Simulation summary

Compound; Symmetry; Theory; Result
Zr4GaSnN2; P-6m2; r²SCAN; "elastic constant C11 255 GPa; elastic constant C12 87.0 GPa; elastic constant C13 108 GPa; elastic constant C33 255 GPa; elastic constant C44 102 GPa"
La2HfN2Te2; I4/mmm; r²SCAN; "elastic constant C11 217 GPa; elastic constant C12 92.0 GPa; elastic constant C13 27.4 GPa; elastic constant C33 35.7 GPa; elastic constant C44 36.9 GPa; elastic constant C66 105 GPa"
YbFe4Sb12 skutterudite; -; r²SCAN; "elastic constant C11 174 GPa; elastic constant C12 24.2 GPa; elastic constant C44 44.0 GPa"
Zn3In2O6; P1; r²SCAN; "elastic constant C45 0.5 GPa; elastic constant C46 -4.6 GPa; elastic constant C56 -0.1 GPa"
Sc4NSe3; Cmmm; r²SCAN; "elastic constant C11 181 GPa; elastic constant C12 64.1 GPa; elastic constant C13 73.2 GPa; elastic constant C22 189 GPa; elastic constant C23 40.3 GPa; elastic constant C33 196 GPa"
Au5In; Cmmm; r²SCAN; "elastic constant C11 153 GPa; elastic constant C12 127 GPa; elastic constant C13 128 GPa; elastic constant C22 151 GPa; elastic constant C23 133 GPa; elastic constant C33 153 GPa"
MgNi2O3; Immm; r²SCAN+U; "elastic constant C44 109 GPa; elastic constant C55 125 GPa; elastic constant C66 112 GPa"
Sr2AgZn3; Cm; r²SCAN; "elastic constant C44 15.0 GPa; elastic constant C55 17.1 GPa; elastic constant C66 15.1 GPa; elastic constant C15 -1.5 GPa; elastic constant C25 6.3 GPa; elastic constant C35 -1.5 GPa"